chalcopyrite CdGeAs₂; PBEsol; unit cell volume (Z = 4): 399.5 Å³
CrMnRuSb (space group F4̄3m); PET-OMat-S (machine-learned potential); unit cell volume (16 atoms): 237.0 Å³
Sc₅AsS₄ (space group Immm); SCAN+rVV10; unit cell volume (Z = 2): 362.7 Å³; volume per atom: 18.13 Å³
InGa₅PAs₅ (space group P3m1); PBE; unit cell volume: 292.7 Å³; number of formula units Z: 1
CaSc₂Zn₆ (space group P6/mmm); PBEsol; unit cell volume (Z = 1): 159.2 Å³
Sc₄AgP (space group F4̄3m); r²SCAN; unit cell volume (Z = 16): 1960 Å³; volume per atom: 20.42 Å³
In₂SnS₅ (space group P1); PET-MAD-S 1.6 (machine-learned potential); unit cell volume (8 atoms): 237.2 Å³
CaLa₆Y (space group P4/mmm); r²SCAN; unit cell volume (8 atoms): 310.9 Å³; volume per atom: 38.86 Å³